| crystal | space group | functional | remark | net moment [μB per formula unit] |
|---|---|---|---|---|
| Ni9PdPt2 | Cmmm, no. 65 | GGA-PBEsol | another spin order may be lower | 7.74 |
| PbSe2 | P-3m1 | optB86b-vdW | - | 0.00 |
| AuGa3V12 | Pmmm, no. 47 | GGA-PBEsol | - | 0.00 |
| Al8CeCr4 | I4/mmm, no. 139 | r²SCAN | - | 0.00 |
| Pb3SnTe4 | R-3m, no. 166 | HSE06+D3 | - | 0.00 |
| Cl8Fe3 | P2/m, no. 10 | r2SCAN+rVV10 | - | 0.00 |
| HfK2S6U2 | C2/m, no. 12 | r2SCAN+rVV10 | - | 6.00 |
| F10Pu3Rb | C2/m, no. 12 | r2SCAN+U | - | 15.00 |